Simulation summary

copper silicide (Cu7Si) (space group Fm-3m), +1% uniaxial strain along [110], other dimensions held by PBEsol => lowest optical phonon at the zone centre (negative if imaginary) 83.05 cm⁻¹
LaFe6Pd2TlSb24 (space group P2) by r2SCAN => electronic permittivity by r2SCAN 31.72
chalcopyrite AgAlTe2 by r2SCAN+rVV10, harmonic => lowest optical phonon at Γ (negative if imaginary) by r2SCAN 29 cm⁻¹, highest phonon at Γ without the LO shift by r2SCAN 318 cm⁻¹, lowest phonon among the waves that double the cell (negative if imaginary) by r2SCAN 27 cm⁻¹, most imaginary phonon (negative, or 0 if there is none) by r2SCAN 0 cm⁻¹, top of the phonon spectrum by r2SCAN 335 cm⁻¹, mean phonon frequency by r2SCAN 145 cm⁻¹
Ca2Sb2S5 (space group P21/c), Sb self-interstitial (Sb(i)), in the growth that favours it most by r2SCAN+rVV10 with HSE06 band edges (remark: further charges may be stable) => formation energy with Fermi level in mid gap 1.93 eV
MgRh2Al intermetallic (space group P4/mmm), (110) facet, 10.6 Å film by PBEsol => surface energy 2.08 J/m2
Mg(NO3)2·2H2O (space group P21/c), electrons by HSE06 with spin–orbit coupling => Seebeck coefficient at 900 K (doping 1e+18 per cm³) -795 μV/K, Seebeck coefficient at 900 K (doping 1e+19 per cm³) -596 μV/K, Seebeck coefficient at 900 K (doping 1e+20 per cm³) -398 μV/K, Seebeck coefficient at 900 K (doping 1e+21 per cm³) -200 μV/K
magnesium titanium niobium nitride (Mg2TiNbN4) (space group P2/m) by r2SCAN => volume 10.1 Å³/atom
In3SbS6 (space group P21/m) by r2SCAN+rVV10 (remark: has imaginary modes; without LO-TO splitting) => top optical phonon 359 cm-1
La2AlVO6 (space group P21/c) by HSE06 => sizes of the largest moments within atomic spheres (V) 1.50 μB
scandium aluminum selenide (Sc5AlSe4) (space group I4/m) by r2SCAN => density 4.52 g/cm³, energy above competing phases 59 meV/atom, cohesive energy 4.89 eV/atom, states at Fermi level 0.37 per eV per atom
La2P3 (space group R-3m) by r2SCAN => unscreened plasma energy of free electrons 4.14 eV, least unscreened plasma energy over polarisations 1.05 eV, lowest plasmon 14.85 eV, sunlight absorbed by an opaque piece 48 %, daylight through a 10 nm film 30 %, width of hyperbolic range 0.34 eV
(NH4)2SnP4O13 (space group P-1) by r2SCAN+rVV10 => energy of formation -1.67 eV/atom
Sc4Ni2In5 (space group Pbam) by r2SCAN => shear modulus 34 GPa, Young's modulus 90 GPa
cubic AlP(111)A/rhombohedral Ca2AsI(0001) interface by r2SCAN+rVV10 with HSE06 band edges => valence offset (film less substrate) -1.04 eV, conduction offset (film less substrate) -0.88 eV
SrHf3S6 (space group C2/m) by r2SCAN+rVV10 => spin polarisation of the current, negative for the minority spin 0.00 %, root-mean-square Fermi velocity 5.88 10⁵ m/s, lowest plasma frequency of any direction 1.07 eV, resistivity times mean free path 23.0 10⁻¹⁶ Ω m², resistivity times mean free path, along the best axis 15.4 10⁻¹⁶ Ω m², resistivity times mean free path, along the worst axis 244.6 10⁻¹⁶ Ω m²
Mg3Rh4Sn intermetallic (space group R-3m) by r2SCAN => interband ε2 (3 eV) 9.2, interband ε2 (5 eV) 8.0
ScAuAg2 intermetallic (space group P4mm) by SevenNet-0 (machine-learned potential) => lowest optical phonon at the zone centre (negative if imaginary) 68.57 cm⁻¹
strontium lanthanum iodide (SrLaI4) (space group C2/c), electron carriers by r2SCAN with spin–orbit coupling (remark: The undoped crystal's own electrons and holes change the coefficient by 10 μV/K or more up to 10²⁰ per cm³ at 300 K, up to 10²⁰ at 600 K and up to 10²¹ at 900 K, and the second set's often at heavier doping and lower temperature too. Those values, of which some even have their sign reversed, hang on the overlap, and on giving electrons and holes the same relaxation time. r2SCAN can close a real gap) => Seebeck coefficient at 900 K (doping 1e+18 per cm³) 17 μV/K, Seebeck coefficient at 900 K (doping 1e+19 per cm³) 17 μV/K, Seebeck coefficient at 900 K (doping 1e+20 per cm³) 17 μV/K, Seebeck coefficient at 900 K (doping 1e+21 per cm³) 35 μV/K
Ca2Sc3Ge4 (space group Pnma) by r2SCAN => mean Bader charge (Ca) 1.35 e, mean Bader charge (Sc) 1.50 e, mean Bader charge (Ge) -1.80 e
magnesium nickel boride (MgNi4B) (space group P6/mmm) by r2SCAN => mean Bader charge (Mg) 1.64 e, mean Bader charge (Ni) -0.35 e, mean Bader charge (B) -0.25 e
sodium scandium molybdenum oxide (Na3Sc2MoO6) (space group C2/m) by r2SCAN+U shifted to the HSE06 gap => onset of direct absorption at 1 per μm 3.85 eV, theoretical onset above band gap 0.77 eV, onset of direct absorption at 10 per μm 4.04 eV, direct absorption at 589 nm 0.00 per μm, efficiency of an ideal solar cell 0.5 μm thick by direct absorption 1.1 %
Zn2GeTe4 (space group I-42m), p-type conduction by HSE06 with spin–orbit coupling => highest power factor over relaxation time (300 K) 6.5 ×10¹⁰ W/(m K² s), highest power factor over relaxation time (600 K) 19 ×10¹⁰ W/(m K² s), highest power factor over relaxation time (900 K) 35 ×10¹⁰ W/(m K² s)
HfZrI4Cl2 (space group C2), +2% biaxial strain in the (001) plane by optB88-vdW => volume 34.4 Å³/atom
cesium mercury sulfide (Cs2HgS2) (space group I4/mmm) by PET-OMat-S (machine-learned potential) => energy of formation -0.90 eV/atom
NbNiPd2 (space group Pmmn) by r2SCAN => interband ε2 (3 eV) 28, interband ε2 (5 eV) 9.9
LaPS (space group Pnma), Cl replacing S (Cl(S)), site 4c at 0.01 0.25 0.31 by HSE06 => transition level above valence band (+1/0) 0.72 eV, transition level below conduction band (+1/0) 0.02 eV
SiGe8C (space group R3m) by LDA (remark: doubtful: it includes the strain energy of another functional's geometry) => energy of formation 0.29 eV/atom
Fe2Ga3Al5 intermetallic (space group P21) by r2SCAN => density 4.70 g/cm³, energy above competing phases 45 meV/atom, cohesive energy 3.70 eV/atom, states at Fermi level 0.10 per eV per atom
BeZnCd2S2Se2 (space group Pm) by PBEsol => bulk modulus 65 GPa
La2(SeO3)3 (space group P-1) by HSE06 => theoretical band gap 5.10 eV
Sc11Ni4Zn9 intermetallic (space group Cmmm) by r2SCAN => field gradient Vzz (Ni) 7.24 ×10²¹ V/m², field gradient's asymmetry (Ni) 0.62, quadrupole coupling size (Ni) 28.4 MHz, highest NQR line (Ni) 15.1 MHz
Ac4Ni4Hf3Sn4F8 (space group P-3m1) by HSE06 => net moment 0.00 μB/atom